With r2SCAN+rVV10, we obtain for amorphous zirconium tantalum titanium oxide (Ta/(Zr+Ta+Ti) = 0.36, Ti/(Zr+Ta+Ti) = 0.06) (remark: a learned potential made the glass) a harmonic specific heat at 500 K of 0.453 J/g·K and a harmonic specific heat at 600 K of 0.468 J/g·K.
Calculations on amorphous tantalum aluminum hafnium oxide (Al/(Ta+Al+Hf) = 0.35, Hf/(Ta+Al+Hf) = 0.29) with r2SCAN+rVV10 (remark: a learned potential made the glass) yield a harmonic specific heat at 500 K of 0.410 J/g·K and a harmonic specific heat at 600 K of 0.427 J/g·K.
Calculations on amorphous HfAlZrON (14.2 at.% Hf, 13.8 at.% Al, 11.4 at.% Zr, 37.5 at.% O and 23 at.% N) with r2SCAN+rVV10 (remark: a learned potential made the glass) yield a harmonic specific heat at 100 K of 0.139 J/g·K, a harmonic specific heat at 150 K of 0.217 J/g·K, a harmonic specific heat at 200 K of 0.281 J/g·K, a harmonic specific heat at 250 K of 0.331 J/g·K, a harmonic specific heat at room temperature of 0.369 J/g·K and a harmonic specific heat at 400 K of 0.418 J/g·K.
Calculations on amorphous Co-Hf (14 at.% Hf, balance Co) with r2SCAN meta-GGA (remark: a learned potential made the glass) yield a harmonic specific heat at 500 K of 0.321 J/g·K and a harmonic specific heat at 600 K of 0.324 J/g·K.
Calculations on amorphous B52P22Al18Li8 oxide with r2SCAN+rVV10 (remark: a learned potential made the glass) yield a harmonic specific heat at 100 K of 0.311 J/g·K, a harmonic specific heat at 150 K of 0.470 J/g·K, a harmonic specific heat at 200 K of 0.610 J/g·K, a harmonic specific heat at 250 K of 0.731 J/g·K, a harmonic specific heat at room temperature of 0.835 J/g·K and a harmonic specific heat at 400 K of 0.999 J/g·K.
Calculations on amorphous Ti51Ta24Te25 oxide with r2SCAN+rVV10 (remark: a learned potential made the glass) yield a harmonic specific heat at 500 K of 0.513 J/g·K and a harmonic specific heat at 600 K of 0.532 J/g·K.
With r2SCAN meta-GGA, we obtain for amorphous Fe-Co-B-W (19 at.% Co, 15 at.% B and 10 at.% W, balance Fe) (remark: a learned potential made the glass) a harmonic specific heat at 100 K of 0.190 J/g·K, a harmonic specific heat at 150 K of 0.263 J/g·K, a harmonic specific heat at 200 K of 0.306 J/g·K, a harmonic specific heat at 250 K of 0.332 J/g·K, a harmonic specific heat at room temperature of 0.349 J/g·K and a harmonic specific heat at 400 K of 0.369 J/g·K.
Calculations on amorphous La-Y-Al-O (cation ratio La:Y:Al = 73:18:9) with r2SCAN+rVV10 (remark: a learned potential made the glass) yield a harmonic specific heat at 500 K of 0.404 J/g·K and a harmonic specific heat at 600 K of 0.413 J/g·K.